Simulation summary

Task: estimate the r²SCAN result for Zn2InTaN4 (space group Pmn21) (remark: without LO-TO splitting).
Answer: ω_max(Γ) 815 cm⁻¹

Task: estimate the r²SCAN result for CuPb2P3 (space group Imm2) (remark: without LO-TO splitting).
Answer: ω_max(Γ) 304 cm⁻¹

Q: What does vdW-DF-C09 give for cubic ZnNbF6 (space group Fm-3m, no. 225) (remark: without LO-TO splitting)?
A: The ω_max(Γ) is 696 cm⁻¹.

Q: What does r²SCAN give for PbSi7 (space group R3) (remark: without LO-TO splitting)?
A: The ω_max(Γ) is 476 cm⁻¹.